{"compound": "tetragonal BaPr2PtO5", "space_group": "P4/mbm, tetragonal", "method": "r2SCAN shifted to the HSE06 gap", "refractive index perpendicular to the c axis at 589 nm": 2.28, "index of refraction along c at a wavelength of 589 nm": 2.31}
{"compound": "Cs2Ce2S5", "space_group": "Cmce", "method": "HSE06", "calculated electronic band gap [eV]": 1.46}
{"compound": "triclinic CsCrSn2Br8", "space_group": "P-1, triclinic", "method": "HSE06", "calculated electronic band gap [eV]": 2.31}
{"compound": "monoclinic MgFeAs2O7", "space_group": "P2_1/c, monoclinic", "method": "r2SCAN+U shifted to the HSE06 gap", "static refractive index n(0)": 1.78, "high-frequency dielectric constant ε∞": 3.17, "n(589 nm)": 1.81, "long-wavelength birefringence": 0.048, "birefringence at 589 nm": 0.050, "direct absorption onset at α = 1 μm⁻¹ [eV]": 4.50}
{"compound": "orthorhombic Mg6Cu2Zn", "space_group": "Immm, orthorhombic", "method": "r2SCAN", "hyperbolic bandwidth [eV]": 0.00, "⟨ε2^inter⟩ (800–2500 nm)": 77}
{"compound": "cubic YbHg", "space_group": "Pm-3m, cubic", "method": "r2SCAN", "density of states at the Fermi level [per eV per atom]": 0.94}
{"compound": "cubic CoCu7", "space_group": "Fm-3m, cubic", "method": "PBEsol", "remark": "not the ground state", "atomic volume [Å3/atom]": 11.2}
{"compound": "orthorhombic perovskite barium titanium oxide", "system": "mobile electrons", "method": "r2SCAN+SOC", "highest power factor normalised by the relaxation time at room temperature [×10¹⁰ W/(m K² s)]": 17, "highest power factor normalised by the relaxation time at 600 K [×10¹⁰ W/(m K² s)]": 47, "highest power factor normalised by the relaxation time at 900 K [×10¹⁰ W/(m K² s)]": 76}
{"compound": "rhombohedral Ba6SrZr(BO3)6(11-20)", "space_group": "R-3, rhombohedral", "system": "terminated by a half layer of Ba2O2 over Ba", "method": "r2SCAN", "outward relaxation of surface Ba atoms relative to the slab center [Å]": -0.20, "outward relaxation of surface O atoms relative to the slab center [Å]": -0.09}
{"compound": "tetragonal AgLa2Y", "space_group": "I-4m2, tetragonal", "method": "r2SCAN", "lowest zone-center optical phonon frequency (negative if imaginary) [cm-1]": -33.89}
{"compound": "beryllium selenide (100) (F-43m)/cadmium tin phosphide (100) (I-42d) stack", "method": "r2SCAN+rVV10 with HSE06 band edges", "valence band step from the substrate to the film [eV]": -0.93, "conduction band step from the substrate to the film [eV]": 1.21}
{"compound": "orthorhombic TiRhSi", "space_group": "Pnma, orthorhombic", "method": "r2SCAN", "rate of change of the top mode's frequency with pressure [cm-1/GPa]": 3.4, "Gruneisen parameter of the highest phonon mode": 1.62, "minimum mode Grüneisen parameter γ_min (ω ≥ 50 cm-1)": 1.2, "K [GPa]": 201}